Crystal, Symmetry, Case, Functional, Result
β-Ga2O3, C2/m, substitutional Fe on the Ga site paired with substitutional Sn on the Ga site (Fe_Ga–Sn_Ga), HSE06, association energy (positive = bound) for (Fe_Ga–Sn_Ga)^{+} from Fe_Ga^{0} + Sn_Ga^{+} 0.03 eV; association energy (positive = bound) for (Fe_Ga–Sn_Ga)^{0} from Fe_Ga^{-} + Sn_Ga^{+} 0.46 eV
La3Sc2S7, C2/m, -, r²SCAN, volume-normalized absorption cross section of a small nanosphere in water (400–700 nm) 1.4 μm²/μm³; volume-normalized absorption cross section of a small nanosphere in water (700–1350 nm) 6.0 μm²/μm³